InAg2Sb in P-6m2 / GGA-PBEsol / density of states within about 0.2 eV of the Fermi energy: 0.349 states/eV per atom / mean magnitude of the group velocity on the Fermi surface: 9.369 10⁵ m/s / direction-averaged ωp: 6.463 eV / in-plane Drude plasma frequency: 6.863 eV / c-axis Drude plasma frequency: 5.577 eV / direction-averaged ρλ: 12.48 10⁻¹⁶ Ω m²